[DFT (r2SCAN)] HfZr2Rh (space group No. 123): states at the Fermi level = 1.03 per eV per atom
[DFT (r2SCAN)] La2Ni2Ge (space group No. 71): states at the Fermi level = 0.35 per eV per atom
[r²SCAN+rVV10] TlAuBr3 (space group No. 36): states at the Fermi level = 0.10 per eV per atom
[DFT (r2SCAN)] Sc3N2 (space group No. 166): states at the Fermi level = 0.51 per eV per atom
[DFT (r2SCAN)] NbV6Mo3 (space group P21/m): states at the Fermi level = 0.99 per eV per atom
[DFT (r2SCAN)] Sc3NiRh2Ga3 (space group No. 189): states at the Fermi level = 0.53 per eV per atom
[r²SCAN+rVV10] NaLiAg2Cl6 (space group No. 15): states at the Fermi level = 0.14 per eV per atom
[DFT (r2SCAN)] Mo2Pd5Pt5 (space group No. 12): states at the Fermi level = 0.80 per eV per atom
[r²SCAN+U] Ba4Y2Cu5PdO14 (space group No. 47): states at the Fermi level = 0.28 per eV per atom
[DFT (r2SCAN)] La2Co2Zn (space group No. 15): states at the Fermi level = 0.58 per eV per atom
[DFT (r2SCAN)] LaPdGe (space group No. 187): states at the Fermi level = 0.66 per eV per atom
[DFT (r2SCAN)] LaPd4Al (space group No. 65): states at the Fermi level = 0.29 per eV per atom
[r²SCAN+rVV10] Cu2GeTe3 (copper germanium telluride) (space group No. 9): states at the Fermi level = 0.067 per eV per atom
[DFT (r2SCAN)] Ba2PdSi (space group No. 38): states at the Fermi level = 0.46 per eV per atom
[DFT (r2SCAN)] BaAuZn (space group No. 187): states at the Fermi level = 0.66 per eV per atom
[DFT (r2SCAN)] YScZn (space group No. 62): states at the Fermi level = 0.25 per eV per atom